Task: estimate the LDA result for F6PdRb2 (Fm-3m, #225).
Answer: cell volume V (Z = 4) 550.2 Å³

Task: estimate the SevenNet-l3i5 (machine-learned potential) result for Mg4RbSb4Y (P2/m, #10).
Answer: unit cell volume (Z = 1) 303.6 Å³